Calculated properties

MgAg4 (space group I4/m) was studied in r2SCAN, where its mean Bader basin volume (Mg) equals 6.2 Å³ and its mean Bader basin volume (Ag) equals 20.2 Å³.
Within r2SCAN, La2AuC2 (space group C2/c) is found to have a mean Bader basin volume (La) of 22.1 Å³, a mean Bader basin volume (Au) of 35.0 Å³ and a mean Bader basin volume (C) of 15.0 Å³.
RbNpH2Br8 (space group P-1) was studied in r²SCAN+rVV10, where its mean Bader basin volume (Rb) equals 29.6 Å³, its mean Bader basin volume (Np) equals 18.3 Å³, its mean Bader basin volume (H) equals 5.5 Å³ and its mean Bader basin volume (Br) equals 39.0 Å³.
C15H19IN2O4S2 (space group P1) was studied in r²SCAN+rVV10, where its mean Bader basin volume (C) equals 9.5 Å³, its mean Bader basin volume (H) equals 6.1 Å³, its mean Bader basin volume (O) equals 17.2 Å³, its mean Bader basin volume (N) equals 12.4 Å³, its mean Bader basin volume (S) equals 14.2 Å³ and its mean Bader basin volume (I) equals 55.9 Å³.
Within r2SCAN, ErAu2In (space group Fm-3m) is found to have a mean Bader basin volume (Er) of 14.8 Å³, a mean Bader basin volume (Au) of 24.2 Å³ and a mean Bader basin volume (In) of 18.7 Å³.
SrCoZr2N4 (space group Cmcm) was studied in r2SCAN, where its mean Bader basin volume (Sr) equals 16.0 Å³, its mean Bader basin volume (Co) equals 9.5 Å³, its mean Bader basin volume (Zr) equals 11.0 Å³ and its mean Bader basin volume (N) equals 14.1 Å³.
Within r2SCAN, BiTa(P2O7)2 (space group P2_1/c) is found to have a mean Bader basin volume (Bi) of 18.0 Å³, a mean Bader basin volume (Ta) of 8.8 Å³, a mean Bader basin volume (P) of 2.8 Å³ and a mean Bader basin volume (O) of 17.9 Å³.
Within r2SCAN, Hf8C3N4 (space group C2/m) is found to have a mean Bader basin volume (Hf) of 12.6 Å³, a mean Bader basin volume (C) of 13.9 Å³ and a mean Bader basin volume (N) of 12.2 Å³.
Within r2SCAN, PdAg3 (space group Pm-3m) is found to have a mean Bader basin volume (Pd) of 17.3 Å³ and a mean Bader basin volume (Ag) of 16.4 Å³.
Within r2SCAN, Sc3MgCo (space group P2_1/m) is found to have a mean Bader basin volume (Sc) of 17.4 Å³, a mean Bader basin volume (Mg) of 31.0 Å³ and a mean Bader basin volume (Co) of 24.7 Å³.
Y2PtSn (space group P2_1/m) was studied in r2SCAN, where its mean Bader basin volume (Y) equals 16.5 Å³, its mean Bader basin volume (Pt) equals 32.5 Å³ and its mean Bader basin volume (Sn) equals 34.9 Å³.
C6H16N2O6 (space group P21) was studied in r²SCAN+rVV10, where its mean Bader basin volume (C) equals 6.7 Å³, its mean Bader basin volume (H) equals 4.2 Å³, its mean Bader basin volume (O) equals 17.2 Å³ and its mean Bader basin volume (N) equals 11.8 Å³.